DFT results

| Compound | Symmetry | System | Method | Remark | Result |
|---|---|---|---|---|---|
| CsLiNpO3 | Cmcm | - | r2SCAN+U | - | electrons per atom (filled shells, Cs 5p) 5.9; band centre from the valence band top (filled shells, Cs 5p) -8.87 eV; electrons per atom (filled shells, Np 6d) 1.5; band centre from the valence band top (filled shells, Np 6d) -3.88 eV; electrons per atom (filled shells, Np 5f) 3.8; band centre from the valence band top (filled shells, Np 5f) -1.11 eV |
| (10-10) Ti2InC surface | P6_3/mmc | - | r2SCAN | - | surface energy 1.87 J/m² |
| Sr3Fe2MoO9 | C2/m | - | r2SCAN+U | - | electron density of states mass 4.0 m_e; effective density of conduction states at 300 K 2e+20 per cm³; distance to the next conduction band of its spin 0.11 eV; hole mass 1.4 m_e; hole density of states mass 3.4 m_e; effective density of valence states at 300 K 1.6e+20 per cm³ |
| Cu3POSe3 | Cm | holes | r2SCAN+SOC | The undoped crystal's own electrons and holes change the coefficient by 10 μV/K or more up to 10¹⁸ per cm³ at 600 K and up to 10¹⁹ at 900 K, and the second set's often at heavier doping and lower temperature too. Those values, of which some even have their sign reversed, hang on the gap, and on giving electrons and holes the same relaxation time. r2SCAN usually makes a gap too narrow. HSE06 gives these bands a gap of 1.28 eV | highest power factor over relaxation time (300 K) 3.9 ×10¹⁰ W/(m K² s); highest power factor over relaxation time (600 K) 12 ×10¹⁰ W/(m K² s); highest power factor over relaxation time (900 K) 23 ×10¹⁰ W/(m K² s) |
| PaZrN3 | C2/m | - | r2SCAN shifted to the HSE06 gap | - | calculated onset above band gap 0.43 eV; onset of direct absorption at 10 per μm 2.98 eV; direct absorption at 589 nm 0.00 per μm; efficiency of an ideal solar cell 0.5 μm thick by direct absorption 8.4 % |
| CuHg2BS4 | I-4 | nitrogen dopant on a sulfur site (N_S), at the allowed chemical potentials that minimize its formation energy | r2SCAN with HSE06 band edges | - | formation energy with Fermi level in mid gap 3.76 eV |
| CaAlGe | Pnma | - | r2SCAN | - | states at the Fermi level 0.31 per eV per atom |
| (111) cubic Laves phase YCo2 surface | - | terminated by a half-occupied layer of Co over Y | r2SCAN | - | tensile surface stress averaged over directions 3.1 N/m |
| (110) chalcopyrite AgGaSe2 surface | I-42d | terminated by Se over AgGa, from the bulk band edges | r2SCAN+rVV10 | - | surface electron affinity 4.81 eV |
| ZnInGaSe2S2 | P1 | holes | r2SCAN+SOC | - | highest power factor over relaxation time (300 K) 12 ×10¹⁰ W/(m K² s); highest power factor over relaxation time (600 K) 31 ×10¹⁰ W/(m K² s); highest power factor over relaxation time (900 K) 46 ×10¹⁰ W/(m K² s) |
| Mg4Sn3 | Immm | - | r2SCAN | - | shear modulus 11.7 GPa; Young's modulus 32.4 GPa; Poisson ratio 0.39; density 4.62 g/cm³; hydrostatic bulk modulus 49.3 GPa; universal anisotropy index 3.2 |
| bixbyite In2O3 | - | vacancy–tungsten complex (V_In–W_In) | HSE06 | - | metastable transition level above valence band (+2/+1) 1.21 eV; metastable transition level below conduction band (+2/+1) 1.39 eV; metastable transition level above valence band (+1/0) 1.04 eV; metastable transition level below conduction band (+1/0) 1.57 eV |
| KTi3Si2O(PO4)6 | P-31c | - | r2SCAN+U | - | hydrostatic bulk modulus 51.1 GPa |
| LaZrMn4 | F-43m | 1 + 1 superlattice | PET-OMat-S (machine-learned potential) | - | energy of formation 0.09 eV per atom |
| SrLaInO4 | Pca2_1 | vacancy on the oxygen sublattice (V_O), Wyck. 4a, frac. coords. 0.03 0.46 0.78 | r2SCAN with HSE06 band edges | further charges may be stable | zero phonon line (hole capture at charge +1) 2.46 eV; relaxation energy (hole capture at charge +1) 0.97 eV; mean phonon energy (hole capture at charge +1) 44 meV; lower bound on the Huang Rhys factor (hole capture at charge +1) 21.9; classical barrier to nonradiative capture (hole capture at charge +1) 0.57 eV; emission peak if radiative (hole capture at charge +1) 1.49 eV |
| Ti5Mo3N4 | Pmm2 | neutral Ti vacancy (site 2 of 5), 24-atom cell | r2SCAN | - | mean outward shift of the defect site's first shell of neighbours -0.009 Å; largest shift of a host atom 0.124 Å |
| α-quartz SiO2 | - | sulfur–germanium complex (S_O–Ge_Si) | r2SCAN | Ge_Si–S_O(+3) may not be converged; the host may rearrange around Ge_Si–S_O(+3) | transition level above valence band (+3/+1) -0.48 eV |
| La5NiPb3 | P6_3/mcm | - | r2SCAN | - | net spin moment (with spin-orbit coupling) 0.48 μB per formula unit |
| EuCrF5 | P2_1/c | - | r2SCAN+U | - | states at the Fermi level 0.68 per eV per atom |
| Zr2TiN2 | Immm | - | r2SCAN | - | shear modulus 80 GPa; Young's modulus 212 GPa |
| Mn2Co3Al | Cmmm | neutral Al vacancy, Al-rich | r2SCAN | ends as Co on Al's site beside a vacancy of Co | unrelaxed formation energy 4.86 eV; change of net moment 7 μB |
| In2Ga3P3S3 | Pmm2 | - | HSE06 | - | calculated least direct gap 2.16 eV; density 4.05 g/cm³; energy above competing phases 21 meV/atom |
| Gd2OSe2 | Pnma | at T = 600 K | r2SCAN | - | frequency below which heat is carried in 100 nm grains (50%) 51 cm-1; frequency below which heat is carried in 100 nm grains (90%) 155 cm-1 |
| HfSiO glass (atomic ratio Hf:Si:O = 16.7:16.7:66.7) | - | silver dopant on a hafnium site (Ag_Hf), mean value for the sites sampled | HSE06 | this method failed its lab check; a learned potential made the glass | transition level above valence band (0/-2) 1.77 eV; transition level below conduction band (0/-2) 4.17 eV; transition level above valence band (-1/-3) 2.14 eV; transition level below conduction band (-1/-3) 3.80 eV |